Compound  Space group  Functional  Conventional cell volume (Z = 3) [Å³]
Al1 Cu1  #123  DFT (PBEsol)  81.48